compound  symmetry  system  method  result
SrMg2P2  P-3m1  holes  HSE06+SOC  absolute Seebeck coefficient S(T = 900 K) at doping level N = 1e+18 cm⁻³ 711 μV K⁻¹; absolute Seebeck coefficient S(T = 900 K) at doping level N = 1e+19 cm⁻³ 513 μV K⁻¹; absolute Seebeck coefficient S(T = 900 K) at doping level N = 1e+20 cm⁻³ 318 μV K⁻¹; absolute Seebeck coefficient S(T = 900 K) at doping level N = 1e+21 cm⁻³ 141 μV K⁻¹
ordered Ta₀.₂₅Nb₀.₇₅Fe₂  R3m  ferromagnetic order  r2SCAN meta-GGA  formation energy from the elements 0.0 eV/atom
C1 Si1 Sn6  P3m1  +0.75% (0001) biaxial strain  r2SCAN meta-GGA  DOS within ~0.2 eV of EF 0.230 states/eV per atom; ΔE vs. the undeformed cell 0.973 meV/atom; average of the two in-plane principal stresses (tension taken as positive) 0.771 GPa
β-GaS  P6₃/mmc  Br atom occupying a S lattice site (Br_{S}), growth conditions most conducive to defect formation  r2SCAN+rVV10 with HSE06 band edges  ΔHf (EF = E_VBM + Eg/2) 1.05 eV